DFT results

1. Al6 Ca1 Cu6 (Immm): DFT (r2SCAN) unscreened plasma frequency 5.10 eV, root mean square (RMS) electron velocity on the Fermi surface 7.21 ×10⁵ m/s, product of resistivity and mean free path 14.3 ×10⁻¹⁶ Ω m², minimum unscreened plasma frequency 4.65 eV, largest principal plasma frequency 5.84 eV, product of bulk resistivity and mean free path (ρ_0λ) along the optimal axis 11.3 ×10⁻¹⁶ Ω m²
2. Al1 As1 Ba2 Bi1 (P21/m): r2SCAN+rVV10 unscreened plasma frequency 2.61 eV, root mean square (RMS) electron velocity on the Fermi surface 5.01 ×10⁵ m/s, product of resistivity and mean free path 38.8 ×10⁻¹⁶ Ω m², minimum unscreened plasma frequency 0.83 eV, largest principal plasma frequency 4.27 eV, product of bulk resistivity and mean free path (ρ_0λ) along the optimal axis 15.0 ×10⁻¹⁶ Ω m²
3. La3ScSi2 (Immm): DFT (r2SCAN) unscreened plasma frequency 2.22 eV, root mean square (RMS) electron velocity on the Fermi surface 2.68 ×10⁵ m/s, product of resistivity and mean free path 29.1 ×10⁻¹⁶ Ω m², minimum unscreened plasma frequency 1.76 eV, largest principal plasma frequency 2.68 eV, product of bulk resistivity and mean free path (ρ_0λ) along the optimal axis 21.8 ×10⁻¹⁶ Ω m²
4. Li4 Mn1 S8 Ti3 (R-3m): DFT (r2SCAN) unscreened plasma frequency 1.51 eV, root mean square (RMS) electron velocity on the Fermi surface 2.56 ×10⁵ m/s, product of resistivity and mean free path 56.9 ×10⁻¹⁶ Ω m², minimum unscreened plasma frequency 0.16 eV, largest principal plasma frequency 1.85 eV, product of bulk resistivity and mean free path (ρ_0λ) along the optimal axis 38.1 ×10⁻¹⁶ Ω m²
5. La8MgCu2 (C2/m): DFT (r2SCAN) unscreened plasma frequency 2.72 eV, root mean square (RMS) electron velocity on the Fermi surface 3.03 ×10⁵ m/s, product of resistivity and mean free path 21.2 ×10⁻¹⁶ Ω m², minimum unscreened plasma frequency 2.40 eV, largest principal plasma frequency 2.98 eV, product of bulk resistivity and mean free path (ρ_0λ) along the optimal axis 17.2 ×10⁻¹⁶ Ω m²
6. Ca2 Si1 (P63/mmc): DFT (r2SCAN) unscreened plasma frequency 1.17 eV, root mean square (RMS) electron velocity on the Fermi surface 4.59 ×10⁵ m/s, product of resistivity and mean free path 173 ×10⁻¹⁶ Ω m², minimum unscreened plasma frequency 1.12 eV, largest principal plasma frequency 1.27 eV, product of bulk resistivity and mean free path (ρ_0λ) along the optimal axis 160 ×10⁻¹⁶ Ω m²
7. Mo5 V1 (Cmmm): DFT (r2SCAN) unscreened plasma frequency 7.16 eV, root mean square (RMS) electron velocity on the Fermi surface 7.85 ×10⁵ m/s, product of resistivity and mean free path 7.96 ×10⁻¹⁶ Ω m², minimum unscreened plasma frequency 6.94 eV, largest principal plasma frequency 7.37 eV, product of bulk resistivity and mean free path (ρ_0λ) along the optimal axis 7.69 ×10⁻¹⁶ Ω m²
8. Bi2 Cd1 (Pnnm): r2SCAN+rVV10 unscreened plasma frequency 5.91 eV, root mean square (RMS) electron velocity on the Fermi surface 9.30 ×10⁵ m/s, product of resistivity and mean free path 14.6 ×10⁻¹⁶ Ω m², minimum unscreened plasma frequency 4.60 eV, largest principal plasma frequency 7.81 eV, product of bulk resistivity and mean free path (ρ_0λ) along the optimal axis 9.36 ×10⁻¹⁶ Ω m²
9. Rh3PdSi2 (Pmc21): DFT (r2SCAN) unscreened plasma frequency 3.20 eV, root mean square (RMS) electron velocity on the Fermi surface 3.07 ×10⁵ m/s, product of resistivity and mean free path 16.4 ×10⁻¹⁶ Ω m², minimum unscreened plasma frequency 2.51 eV, largest principal plasma frequency 4.23 eV, product of bulk resistivity and mean free path (ρ_0λ) along the optimal axis 10.4 ×10⁻¹⁶ Ω m²
10. B4 Cr2 Mo1 (Immm): DFT (r2SCAN) unscreened plasma frequency 2.63 eV, root mean square (RMS) electron velocity on the Fermi surface 2.64 ×10⁵ m/s, product of resistivity and mean free path 20.2 ×10⁻¹⁶ Ω m², minimum unscreened plasma frequency 2.53 eV, largest principal plasma frequency 2.78 eV, product of bulk resistivity and mean free path (ρ_0λ) along the optimal axis 18.2 ×10⁻¹⁶ Ω m²
11. Fe6 Sc12 Sn1 (Im-3): DFT (r2SCAN) unscreened plasma frequency 1.67 eV, root mean square (RMS) electron velocity on the Fermi surface 1.60 ×10⁵ m/s, product of resistivity and mean free path 32.0 ×10⁻¹⁶ Ω m², transport spin polarisation 44 %
12. Al1 Cr2 O8 Sr1 (Cm): r2SCAN+U unscreened plasma frequency 0.69 eV, root mean square (RMS) electron velocity on the Fermi surface 0.79 ×10⁵ m/s, product of resistivity and mean free path 87.1 ×10⁻¹⁶ Ω m², minimum unscreened plasma frequency 0.29 eV, largest principal plasma frequency 0.94 eV, product of bulk resistivity and mean free path (ρ_0λ) along the optimal axis 49.3 ×10⁻¹⁶ Ω m²
13. Co2 Mn1 Si1 (P4/mmm): DFT (r2SCAN) unscreened plasma frequency 3.90 eV, root mean square (RMS) electron velocity on the Fermi surface 4.54 ×10⁵ m/s, product of resistivity and mean free path 15.9 ×10⁻¹⁶ Ω m², minimum unscreened plasma frequency 3.86 eV, largest principal plasma frequency 3.91 eV, product of bulk resistivity and mean free path (ρ_0λ) along the optimal axis 15.8 ×10⁻¹⁶ Ω m²
14. Ba3 La3 Sc1 Te8 (R-3m): r2SCAN+rVV10 unscreened plasma frequency 2.47 eV, root mean square (RMS) electron velocity on the Fermi surface 5.03 ×10⁵ m/s, product of resistivity and mean free path 40.8 ×10⁻¹⁶ Ω m², minimum unscreened plasma frequency 2.45 eV, largest principal plasma frequency 2.49 eV, product of bulk resistivity and mean free path (ρ_0λ) along the optimal axis 40.3 ×10⁻¹⁶ Ω m²
15. Al9 Pt3 Sr2 (C2/c): DFT (r2SCAN) unscreened plasma frequency 3.01 eV, root mean square (RMS) electron velocity on the Fermi surface 6.07 ×10⁵ m/s, product of resistivity and mean free path 35.0 ×10⁻¹⁶ Ω m², minimum unscreened plasma frequency 1.93 eV, largest principal plasma frequency 3.44 eV, product of bulk resistivity and mean free path (ρ_0λ) along the optimal axis 27.3 ×10⁻¹⁶ Ω m²
16. Zr4Rh3Pd (Pm): DFT (r2SCAN) unscreened plasma frequency 3.07 eV, root mean square (RMS) electron velocity on the Fermi surface 2.79 ×10⁵ m/s, product of resistivity and mean free path 16.1 ×10⁻¹⁶ Ω m², minimum unscreened plasma frequency 2.87 eV, largest principal plasma frequency 3.17 eV, product of bulk resistivity and mean free path (ρ_0λ) along the optimal axis 14.7 ×10⁻¹⁶ Ω m²
17. Pd5 Pt1 Sc2 (Pbam): DFT (r2SCAN) unscreened plasma frequency 4.34 eV, root mean square (RMS) electron velocity on the Fermi surface 4.20 ×10⁵ m/s, product of resistivity and mean free path 12.6 ×10⁻¹⁶ Ω m², minimum unscreened plasma frequency 4.02 eV, largest principal plasma frequency 4.55 eV, product of bulk resistivity and mean free path (ρ_0λ) along the optimal axis 11.7 ×10⁻¹⁶ Ω m²
18. C3 Ga3 Mn2 V4 (C2/c): DFT (r2SCAN) unscreened plasma frequency 2.53 eV, root mean square (RMS) electron velocity on the Fermi surface 2.67 ×10⁵ m/s, product of resistivity and mean free path 22.3 ×10⁻¹⁶ Ω m², minimum unscreened plasma frequency 1.64 eV, largest principal plasma frequency 2.89 eV, product of bulk resistivity and mean free path (ρ_0λ) along the optimal axis 17.6 ×10⁻¹⁶ Ω m²
19. BaNiIn3 (I4mm): DFT (r2SCAN) unscreened plasma frequency 4.57 eV, root mean square (RMS) electron velocity on the Fermi surface 5.85 ×10⁵ m/s, product of resistivity and mean free path 14.6 ×10⁻¹⁶ Ω m², minimum unscreened plasma frequency 4.15 eV, largest principal plasma frequency 4.76 eV, product of bulk resistivity and mean free path (ρ_0λ) along the optimal axis 13.2 ×10⁻¹⁶ Ω m²
20. ScNiPb (P-62m): DFT (r2SCAN) unscreened plasma frequency 2.95 eV, root mean square (RMS) electron velocity on the Fermi surface 4.73 ×10⁵ m/s, product of resistivity and mean free path 27.8 ×10⁻¹⁶ Ω m², minimum unscreened plasma frequency 1.09 eV, largest principal plasma frequency 4.88 eV, product of bulk resistivity and mean free path (ρ_0λ) along the optimal axis 10.6 ×10⁻¹⁶ Ω m²
21. Cd2 La1 Pd1 (Cmcm): DFT (r2SCAN) unscreened plasma frequency 3.40 eV, root mean square (RMS) electron velocity on the Fermi surface 5.00 ×10⁵ m/s, product of resistivity and mean free path 22.9 ×10⁻¹⁶ Ω m², minimum unscreened plasma frequency 2.41 eV, largest principal plasma frequency 4.38 eV, product of bulk resistivity and mean free path (ρ_0λ) along the optimal axis 14.2 ×10⁻¹⁶ Ω m²
22. Al3 Ir2 Y3 (Pnma): DFT (r2SCAN) unscreened plasma frequency 1.80 eV, root mean square (RMS) electron velocity on the Fermi surface 1.85 ×10⁵ m/s, product of resistivity and mean free path 30.9 ×10⁻¹⁶ Ω m², minimum unscreened plasma frequency 1.56 eV, largest principal plasma frequency 2.15 eV, product of bulk resistivity and mean free path (ρ_0λ) along the optimal axis 22.8 ×10⁻¹⁶ Ω m²
23. Ru1 Ta11 (Immm): DFT (r2SCAN) unscreened plasma frequency 6.02 eV, root mean square (RMS) electron velocity on the Fermi surface 4.99 ×10⁵ m/s, product of resistivity and mean free path 7.21 ×10⁻¹⁶ Ω m², minimum unscreened plasma frequency 5.24 eV, largest principal plasma frequency 6.94 eV, product of bulk resistivity and mean free path (ρ_0λ) along the optimal axis 5.49 ×10⁻¹⁶ Ω m²
24. La1 Y2 (C2/m): DFT (r2SCAN) unscreened plasma frequency 1.90 eV, root mean square (RMS) electron velocity on the Fermi surface 2.31 ×10⁵ m/s, product of resistivity and mean free path 34.0 ×10⁻¹⁶ Ω m², minimum unscreened plasma frequency 1.54 eV, largest principal plasma frequency 2.31 eV, product of bulk resistivity and mean free path (ρ_0λ) along the optimal axis 24.9 ×10⁻¹⁶ Ω m²